Calculated properties

BEEF-vdW run on trigonal Co5Ni3Pt2 (P3m1), 10 GPa finished: near-Fermi-level density of states (DOS, window half-width ≈ 0.2 eV) = 1.089 states/eV per atom, electron spin polarization in an energy window around EF = -71.28 %, maximum site-projected spin moment = 1.859 Bohr magnetons
GGA-PBEsol run on tetragonal AgCuGeTe4Zn (I-4), Ga_Zn defect, 1 out of 5 finished: energy of substitution = 0.3 eV
r²SCAN run on tetragonal KLiSe (P4/nmm) finished: K/G = 1.61, longitudinal wave velocity = 4.13 km s⁻¹, speed of sound (transverse waves) = 2.41 km s⁻¹, average acoustic velocity = 2.67 km s⁻¹, Debye characteristic temperature = 274 K, lower limit of lattice thermal conductivity = 0.59 W/m·K
r²SCAN+rVV10 run on hexagonal WS2(0001)/cubic MgAl2O4(111) interface finished: separation work = 0.79 J/m², shortest nearest-neighbour distance across the interface = 2.32 Å, interface dipole potential step ΔV = 0.68 eV